First-principles data

We ran DFT (r2SCAN) on PbPdTeO6 in P-31c and found that its formation energy per atom is -0.99 eV atom⁻¹.
When ordered Rb$_{0.5}$K$_{0.25}$Na$_{0.25}$I in P2/m, no. 10 is calculated with r2SCAN+rVV10, the formation energy per atom is -1.63 eV atom⁻¹.
We ran DFT (r2SCAN) on FeV$_{2}$ in P$\bar{3}$m1, no. 164 (remark: doubtful: a missing or small moment may come from starting with too little spin, or none) and found that its formation energy per atom is 0.09 eV atom⁻¹.
When BiKP2Se6 in #4 is calculated with r2SCAN+rVV10, the formation energy per atom is -0.49 eV atom⁻¹.
When Ba$_{4}$B$_{11}$O$_{20}$F in Cmc2$_{1}$, no. 36 is calculated with revTPSS, the formation energy per atom is -2.70 eV atom⁻¹.
When ordered WTe$_{0.5}$Se$_{0.5}$S in Cm, no. 8 is calculated with r2SCAN+rVV10, the formation energy per atom is -0.61 eV atom⁻¹.
When zinc metastannate in Amm2, no. 38 is calculated with MACE-MPA-0 (machine-learned potential), the formation energy per atom is -1.48 eV atom⁻¹.
We ran DFT (r2SCAN) on Ca$_{2}$SrO$_{3}$ in Immm, no. 71 and found that its formation energy per atom is -2.93 eV atom⁻¹.
When UGaInBr$_{6}$ in P$\bar{3}$1c, no. 163 is calculated with r2SCAN+U, the formation energy per atom is -1.19 eV atom⁻¹.
When magnesium oxide in F$\bar{4}$3m, no. 216 is calculated with DFT (r2SCAN), the formation energy per atom is -2.82 eV atom⁻¹. When MgO (NaCl type, Fm-3m) is measured, the formation enthalpy is -601.7 kJ/mol (298 K).
We ran DFT (r2SCAN) on PtNiSr in P$\bar{6}$m2, no. 187 and found that its formation energy per atom is -0.50 eV atom⁻¹.
We ran DFT (r2SCAN) on BaAg7Zn5 in Imm2 and found that its formation energy per atom is -0.10 eV atom⁻¹.
When spinel iron chromium sulfide is calculated with DFT (PBE), the formation energy per atom is -0.63 eV atom⁻¹. When it is measured, the formation enthalpy is -566.8 kJ/mol (daubreelite, 298.15 K).
When ordered IrIn$_{0.5}$Ga$_{0.5}$ in P4/mmm, no. 123 is calculated with DFT (r2SCAN), the formation energy per atom is -0.31 eV atom⁻¹.
When C8H6N2O2Se4 in P-1 is calculated with r2SCAN+D4, the formation energy per atom is -0.10 eV atom⁻¹.
When In$_{3}$KS$_{5}$ in C2/m, no. 12 is calculated with DFT (r2SCAN), the formation energy per atom is -0.94 eV atom⁻¹.
We ran r2SCAN+U on gallium vanadate in P2/c, no. 13 and found that its formation energy per atom is -2.23 eV atom⁻¹.
When Al$_{2}$Ir$_{3}$Sr in P6/mmm, no. 191 is calculated with DFT (r2SCAN), the formation energy per atom is -0.73 eV atom⁻¹.
When PdPb2 in I4/mcm is calculated with hybrid DFT (HSE06), the formation energy per atom is -0.31 eV atom⁻¹.
When ordered Hg$_{2}$GaTe$_{3}$I$_{0.5}$Br$_{0.5}$ in P1, no. 1 is calculated with r2SCAN+rVV10, the formation energy per atom is -0.32 eV atom⁻¹.
We ran DFT (PBEsol) on Au$_{3}$Ca$_{2}$Si in R$\bar{3}$m, no. 166 and found that its formation energy per atom is -0.62 eV atom⁻¹.
We ran hybrid DFT (HSE06) on Zr$_{3}$O$_{5}$ in C2/c, no. 15 (remark: doubtful: it includes the strain energy of another functional's geometry) and found that its formation energy per atom is -3.23 eV atom⁻¹.
When MnRbC$_{3}$N$_{3}$ in Fm$\bar{3}$m, no. 225 is calculated with DFT-LDA (remark: doubtful: it includes the strain energy of another functional's geometry), the formation energy per atom is -0.21 eV atom⁻¹.
When La2GeCl2 in R-3m is calculated with rev-vdW-DF2, the formation energy per atom is -1.81 eV atom⁻¹.
We ran r2SCAN+U on Ra3Fe2AmO9 in P-3m1 and found that its formation energy per atom is -2.46 eV atom⁻¹.
We ran DFT (r2SCAN) on Cu$_{3}$LaO$_{4}$ in Pm$\bar{3}$n, no. 223 and found that its formation energy per atom is -1.58 eV atom⁻¹.
We ran r2SCAN+D3(BJ) on GaHgF$_{4}$ in P$\bar{1}$, no. 2 and found that its formation energy per atom is -2.33 eV atom⁻¹.
When Zn5Te3Se2 in C2 is calculated with r2SCAN+rVV10, the formation energy per atom is -0.64 eV atom⁻¹.
We ran DFT (r2SCAN) on Cs3SrCu2(SCN)7 in I-42m and found that its formation energy per atom is -0.36 eV atom⁻¹.
We ran DFT (r2SCAN) on AuTiSc$_{2}$O in P4/mmm, no. 123 and found that its formation energy per atom is -1.63 eV atom⁻¹.
We ran DFT (PBEsol) on In$_{5}$Fe$_{2}$Zr in I4/mmm, no. 139 and found that its formation energy per atom is 0.00 eV atom⁻¹.
We ran DFT (r2SCAN) on C$_{14}$H$_{14}$N$_{4}$S$_{6}$ in P$\bar{1}$, no. 2 (remark: doubtful: it includes the strain energy of another functional's geometry) and found that its formation energy per atom is -0.03 eV atom⁻¹.